Computed values

Stillinger-Weber (force field) predicts that trigonal CdHgTe2 [#156] has a volume of the unit cell of 135.4 Å³ and a number of formula units Z of 1.
r2SCAN meta-GGA predicts that cubic perovskite rubidium calcium hydride has a unit cell volume of 92.05 Å³, a number of formula units Z of 1 and a volume per atom of 18.41 Å³.